Calculated properties

| crystal | symmetry | case | theory | result |
|---|---|---|---|---|
| Ga5P4Sb | I-4m2 | on the lattice of Ga5As4Sb | GFN1-xTB (tight binding) | lowest q = 0 optical phonon frequency ν_opt (minus sign if imaginary) 43.88 cm⁻¹ |
| monoclinic Sn3HgPb2Se6 | C2/m | -2% uniaxial strain along [010] | DFT (r2SCAN) | lowest q = 0 optical phonon frequency ν_opt (minus sign if imaginary) -45.61 cm⁻¹ |
| orthorhombic RhIr3Ti2Ta2 | Fmmm | - | DFT-PBEsol | lowest q = 0 optical phonon frequency ν_opt (minus sign if imaginary) 47.16 cm⁻¹ |
| monoclinic NaK2RbBr4 | P2/m | +3% biaxial strain in the (001) plane | DFT-PBEsol | lowest q = 0 optical phonon frequency ν_opt (minus sign if imaginary) 35.60 cm⁻¹; one-third of the trace of the high-frequency dielectric tensor 2.654; long-wavelength index of refraction (isotropic average) 1.629 |
| monoclinic GeSnS2Se2 | Pm | on the lattice of HfSnS2Se2 | rVV10 | lowest q = 0 optical phonon frequency ν_opt (minus sign if imaginary) 57.77 cm⁻¹ |
| rhombohedral ZnCo3Ca2 | R-3m | - | MACE-MPA-0 (machine-learned potential) | lowest q = 0 optical phonon frequency ν_opt (minus sign if imaginary) 57.10 cm⁻¹ |
| IrCu | R-3m | - | DFT-PBEsol | lowest q = 0 optical phonon frequency ν_opt (minus sign if imaginary) 133.7 cm⁻¹ |
| CuSnBi | F-43m | at 3 GPa | HISS | lowest q = 0 optical phonon frequency ν_opt (minus sign if imaginary) 67.53 cm⁻¹ |